{"formula": "Au2AgGe", "sg": "P4/mmm", "xc": "DFT (r2SCAN)", "Ge 4p orbital occupancy per atom": 2.7, "occupied Ge 4p band center relative to the Fermi level [eV]": -4.05}
{"formula": "SrNi2V2O8", "sg": "No. 148", "xc": "r2SCAN+U", "Ni 3d orbital occupancy per atom": 8.2, "occupied Ni 3d band center relative to the valence band maximum [eV]": -2.41, "V 3d orbital occupancy per atom": 2.9, "occupied V 3d band center relative to the valence band maximum [eV]": -3.38, "O 2p orbital occupancy per atom": 4.9, "occupied O 2p band center relative to the valence band maximum [eV]": -2.59}
{"formula": "Y3Zr3RuBi2", "sg": "No. 189", "xc": "r2SCAN+rVV10", "Y 4d orbital occupancy per atom": 2.1, "occupied Y 4d band center relative to the Fermi level [eV]": -1.89, "Zr 4d orbital occupancy per atom": 3.0, "occupied Zr 4d band center relative to the Fermi level [eV]": -1.73, "Ru 4d orbital occupancy per atom": 7.3, "occupied Ru 4d band center relative to the Fermi level [eV]": -2.62}
{"formula": "Ca3LaV4O12", "sg": "No. 6", "xc": "r2SCAN+U", "La 5d orbital occupancy per atom": 1.2, "occupied La 5d band center relative to the Fermi level [eV]": -5.01, "La 4f orbital occupancy per atom": 0.2, "occupied La 4f band center relative to the Fermi level [eV]": -3.87, "V 3d orbital occupancy per atom": 3.0, "occupied V 3d band center relative to the Fermi level [eV]": -4.09}
{"formula": "SrCaPd", "sg": "No. 14", "xc": "DFT (r2SCAN)", "Pd 4d orbital occupancy per atom": 9.7, "occupied Pd 4d band center relative to the Fermi level [eV]": -2.83}
{"formula": "LaHfCo", "sg": "No. 129", "xc": "DFT (r2SCAN)", "La 5d orbital occupancy per atom": 2.6, "occupied La 5d band center relative to the Fermi level [eV]": -1.68, "La 4f orbital occupancy per atom": 0.2, "occupied La 4f band center relative to the Fermi level [eV]": -1.45, "Hf 5d orbital occupancy per atom": 3.0, "occupied Hf 5d band center relative to the Fermi level [eV]": -1.90}
{"formula": "HfTi3As2", "sg": "No. 107", "xc": "DFT (r2SCAN)", "Hf 5d orbital occupancy per atom": 3.3, "occupied Hf 5d band center relative to the Fermi level [eV]": -2.75, "Ti 3d orbital occupancy per atom": 3.0, "occupied Ti 3d band center relative to the Fermi level [eV]": -1.60, "As 4s orbital occupancy per atom": 1.5, "occupied As 4s band center relative to the Fermi level [eV]": -12.28}
{"formula": "Zr5NiAs3", "sg": "No. 193", "xc": "DFT (r2SCAN)", "Zr 4d orbital occupancy per atom": 3.2, "occupied Zr 4d band center relative to the Fermi level [eV]": -2.29, "Ni 3d orbital occupancy per atom": 8.8, "occupied Ni 3d band center relative to the Fermi level [eV]": -2.18, "As 4s orbital occupancy per atom": 1.5, "occupied As 4s band center relative to the Fermi level [eV]": -11.80}
{"formula": "KRhNpSe3", "sg": "No. 11", "xc": "r2SCAN+rVV10", "K 3p orbital occupancy per atom": 6.0, "occupied K 3p band center relative to the Fermi level [eV]": -14.14, "Rh 4d orbital occupancy per atom": 8.1, "occupied Rh 4d band center relative to the Fermi level [eV]": -2.62, "Np 6d orbital occupancy per atom": 2.2, "Np 5f orbital occupancy per atom": 4.1}
{"formula": "MgAgAl3", "sg": "No. 2", "xc": "DFT (r2SCAN)", "Ag 4d orbital occupancy per atom": 9.7, "occupied Ag 4d band center relative to the Fermi level [eV]": -6.25, "Al 3p orbital occupancy per atom": 2.4, "occupied Al 3p band center relative to the Fermi level [eV]": -3.90}
{"formula": "CsKGeTeS2", "sg": "No. 12", "xc": "r2SCAN+rVV10", "Ge 4p orbital occupancy per atom": 2.3, "Te 5s orbital occupancy per atom": 1.8, "occupied Te 5s band center relative to the valence band maximum [eV]": -9.78, "Te 5p orbital occupancy per atom": 4.7, "occupied Te 5p band center relative to the valence band maximum [eV]": -0.96, "S 3p orbital occupancy per atom": 4.8}
{"formula": "Sc2TiZn3", "sg": "No. 123", "xc": "DFT (r2SCAN)", "Sc 3d orbital occupancy per atom": 2.2, "occupied Sc 3d band center relative to the Fermi level [eV]": -1.59, "Ti 3d orbital occupancy per atom": 3.2, "occupied Ti 3d band center relative to the Fermi level [eV]": -1.33, "Zn 3d orbital occupancy per atom": 9.9, "occupied Zn 3d band center relative to the Fermi level [eV]": -7.26}
{"formula": "SrPd4Sn2", "sg": "P42/mnm", "xc": "DFT (r2SCAN)", "Pd 4d orbital occupancy per atom": 9.4, "occupied Pd 4d band center relative to the Fermi level [eV]": -2.97, "Sn 5s orbital occupancy per atom": 1.5, "occupied Sn 5s band center relative to the Fermi level [eV]": -7.84, "Sn 5p orbital occupancy per atom": 2.8, "occupied Sn 5p band center relative to the Fermi level [eV]": -3.14}
{"formula": "KAuThTe3", "sg": "Cmcm", "xc": "r2SCAN+rVV10", "K 3p orbital occupancy per atom": 6.0, "occupied K 3p band center relative to the valence band maximum [eV]": -14.18, "Au 5d orbital occupancy per atom": 9.7, "occupied Au 5d band center relative to the valence band maximum [eV]": -4.03, "Th 6d orbital occupancy per atom": 2.5, "Th 5f orbital occupancy per atom": 0.6}
{"formula": "Cs2MnSnS4", "sg": "No. 70", "xc": "r2SCAN+rVV10", "Sn 5p orbital occupancy per atom": 2.1, "S 3p orbital occupancy per atom": 4.9, "occupied S 3p band center relative to the valence band maximum [eV]": -2.07}
{"formula": "LuCd2SbO6", "sg": "No. 146", "xc": "DFT (r2SCAN)", "Sb 5s orbital occupancy per atom": 0.7, "occupied Sb 5s band center relative to the valence band maximum [eV]": -7.64, "Sb 5p orbital occupancy per atom": 1.1, "occupied Sb 5p band center relative to the valence band maximum [eV]": -4.26, "O 2p orbital occupancy per atom": 5.1, "occupied O 2p band center relative to the valence band maximum [eV]": -2.05}
{"formula": "Nb3Mo4", "sg": "No. 139", "xc": "DFT (r2SCAN)", "Nb 4d orbital occupancy per atom": 4.1, "occupied Nb 4d band center relative to the Fermi level [eV]": -2.20, "Mo 4d orbital occupancy per atom": 5.2, "occupied Mo 4d band center relative to the Fermi level [eV]": -2.20}
{"formula": "C8H8Cl2N4", "sg": "No. 2", "xc": "r2SCAN+rVV10", "Cl 3p orbital occupancy per atom": 5.0, "occupied Cl 3p band center relative to the valence band maximum [eV]": -3.00}
{"formula": "Ag2In2TeSe3", "sg": "No. 5", "xc": "r2SCAN+rVV10", "Ag 4d orbital occupancy per atom": 9.9, "occupied Ag 4d band center relative to the valence band maximum [eV]": -3.41, "In 5s orbital occupancy per atom": 1.1, "occupied In 5s band center relative to the valence band maximum [eV]": -6.27, "In 5p orbital occupancy per atom": 1.6, "Te 5s orbital occupancy per atom": 1.7}
{"formula": "La2Ag2O2TeS", "sg": "No. 99", "xc": "DFT (r2SCAN)", "S 3p orbital occupancy per atom": 4.9, "occupied S 3p band center relative to the valence band maximum [eV]": -2.93}
{"formula": "Hf6TaIn5", "sg": "Cmmm", "xc": "DFT (r2SCAN)", "Hf 5d orbital occupancy per atom": 3.1, "occupied Hf 5d band center relative to the Fermi level [eV]": -1.73, "Ta 5d orbital occupancy per atom": 4.0, "occupied Ta 5d band center relative to the Fermi level [eV]": -1.45, "In 5s orbital occupancy per atom": 1.0, "occupied In 5s band center relative to the Fermi level [eV]": -6.31}
{"formula": "Nb2MoPd", "sg": "P4/mmm", "xc": "DFT (r2SCAN)", "Nb 4d orbital occupancy per atom": 4.1, "occupied Nb 4d band center relative to the Fermi level [eV]": -2.56, "Mo 4d orbital occupancy per atom": 5.3, "occupied Mo 4d band center relative to the Fermi level [eV]": -2.48, "Pd 4d orbital occupancy per atom": 9.1, "occupied Pd 4d band center relative to the Fermi level [eV]": -3.88}
{"formula": "BaPd12Ge6", "sg": "No. 166", "xc": "DFT (r2SCAN)", "Ge 4p orbital occupancy per atom": 2.8, "occupied Ge 4p band center relative to the Fermi level [eV]": -4.08}
{"formula": "Rb2ThF7", "sg": "No. 15", "xc": "DFT (r2SCAN)", "Rb 4p orbital occupancy per atom": 6.0, "occupied Rb 4p band center relative to the valence band maximum [eV]": -6.43, "Th 6d orbital occupancy per atom": 1.1, "occupied Th 6d band center relative to the valence band maximum [eV]": -2.21, "Th 5f orbital occupancy per atom": 0.5, "occupied Th 5f band center relative to the valence band maximum [eV]": -1.28}
{"formula": "BaAu6Bi2", "sg": "No. 71", "xc": "r2SCAN+rVV10", "Bi 6p orbital occupancy per atom": 3.4, "occupied Bi 6p band center relative to the Fermi level [eV]": -3.40}
{"formula": "CsRbIn2Cl8", "sg": "No. 82", "xc": "r2SCAN+rVV10", "In 5p orbital occupancy per atom": 1.3, "Cl 3p orbital occupancy per atom": 5.5, "occupied Cl 3p band center relative to the valence band maximum [eV]": -0.91}
{"formula": "Ru2AlSn", "sg": "No. 123", "xc": "DFT (r2SCAN)", "Sn 5p orbital occupancy per atom": 2.5, "occupied Sn 5p band center relative to the Fermi level [eV]": -4.38}
{"formula": "La3Ag2Au", "sg": "No. 123", "xc": "DFT (r2SCAN)", "Au 5d orbital occupancy per atom": 9.5, "occupied Au 5d band center relative to the Fermi level [eV]": -4.88}
{"formula": "Sc4GeSiC", "sg": "No. 63", "xc": "DFT (r2SCAN)", "Si 3p orbital occupancy per atom": 3.5, "occupied Si 3p band center relative to the Fermi level [eV]": -2.18, "C 2p orbital occupancy per atom": 3.4, "occupied C 2p band center relative to the Fermi level [eV]": -2.94}
{"formula": "C11H11N5O7", "sg": "No. 2", "xc": "r2SCAN+rVV10", "C 2p orbital occupancy per atom": 2.6, "occupied C 2p band center relative to the valence band maximum [eV]": -5.35, "H 1s orbital occupancy per atom": 0.6, "occupied H 1s band center relative to the valence band maximum [eV]": -5.92, "O 2p orbital occupancy per atom": 4.4, "occupied O 2p band center relative to the valence band maximum [eV]": -3.55}
{"formula": "K5PPo", "sg": "No. 123", "xc": "r2SCAN+rVV10", "K 3p orbital occupancy per atom": 6.0, "occupied K 3p band center relative to the valence band maximum [eV]": -14.90, "P 3p orbital occupancy per atom": 4.8, "occupied P 3p band center relative to the valence band maximum [eV]": -0.32, "Po 6p orbital occupancy per atom": 5.3, "occupied Po 6p band center relative to the valence band maximum [eV]": -2.06}
{"formula": "ScRhP", "sg": "No. 189", "xc": "DFT (r2SCAN)", "Sc 3d orbital occupancy per atom": 2.0, "occupied Sc 3d band center relative to the Fermi level [eV]": -2.86, "Rh 4d orbital occupancy per atom": 8.3, "occupied Rh 4d band center relative to the Fermi level [eV]": -3.24, "P 3p orbital occupancy per atom": 3.8, "occupied P 3p band center relative to the Fermi level [eV]": -4.68}